Simulation summary

Crystal; Space group; Case; Functional; Result
Tl₂WBr₆; I4/m, No. 87; -; r2SCAN+U+rVV10; energy of formation -0.8 eV/atom
ordered Na₀.₅Li₀.₅HS; C2, No. 5; neutral sodium on the lithium site, periodic cell with 24 atoms; HSE06 hybrid DFT; "mean outward shift of the defect site's first shell of neighbours 0.149 Å; largest shift of a host atom 0.206 Å"
Ni3WB4; Cm; -; PET-OMat-S (machine-learned potential); "transverse speed of sound in a polycrystal 3.187 km/s; elastic Debye temperature 513.9 K"
Pd2Mg3; P-3m1; -; HISS; lowest optical phonon at the zone centre (negative if imaginary) 110.7 cm⁻¹